Computed values

Ge8Se7S (space group P-1, No. 2) | r²SCAN + SOC (remark: The undoped crystal's own electrons and holes change the coefficient by 10 μV/K or more up to 10¹⁸ per cm³ at 900 K, and the second set's often at heavier doping and lower temperature too. Those values hang on the gap, and on giving electrons and holes the same relaxation time. r2SCAN usually makes a gap too narrow. HSE06 gives these bands a gap of 1.39 eV) | undoped Seebeck coefficient along the best-conducting direction at 600 K: -676 μV/K | undoped Seebeck coefficient along the best-conducting direction at 900 K: -434 μV/K | intrinsic Seebeck coefficient along the second most conductive axis at 600 K: -366 μV/K | intrinsic Seebeck coefficient along the second most conductive axis at 900 K: -297 μV/K | intrinsic Seebeck coefficient along the least conductive principal axis at 600 K: -297 μV/K | intrinsic Seebeck coefficient along the least conductive principal axis at 900 K: -215 μV/K
La6Au5Zn (space group Immm, No. 71) | r2SCAN | reflectance at 450 nm: 52 % | reflectance at 550 nm: 68 % | reflectance at 633 nm: 59 % | reflectance at 650 nm: 59 %
Cs2Pb2TeS2 (space group C2/m) | r²SCAN+rVV10 | density of states effective mass for electrons: 0.55 mₑ | CB effective density of states at 300 K: 1e+19 cm⁻³ | spacing of the two lowest CBs: 0.52 eV | effective mass (holes): 2.4 mₑ | valence band DOS mass: 5.6 mₑ | Nv at 300 K: 3.3e+20 cm⁻³
MgGa5O8 (space group F-43m), (111) surface, ending in half a plane of Ga over Mg | r2SCAN | work function Φ: 3.39 eV
Sr2Bi3 (space group Immm, No. 71) | r²SCAN+rVV10 | number of electrons in occupied 6s states per Bi atom: 1.9 | Bi 6s-band center vs. EF (occupied states): -10.60 eV | number of electrons in occupied 6p states per Bi atom: 3.9 | Bi 6p-band center vs. EF (occupied states): -2.10 eV
HgSb2F12 (space group P-1, No. 2) | HSE06 | calculated minimum direct band gap: 5.25 eV | bandgap calculated with spin–orbit coupling (SOC): 5.12 eV | calculated direct band gap with SOC: 5.12 eV
Ga3Bi3Te4Se2 (space group P-1, No. 2) | r2SCAN | mean atomic volume: 29.6 A^3/atom
Sc3CuRh2Ga3 (space group P-62m) | HSE06 | calculated band-gap energy: 0.00 eV